Computed values

Calculations on MnFrAs (P4/nmm, no. 129) with GGA-PBEsol yield a magnetic moment per formula unit of 0.00 μB.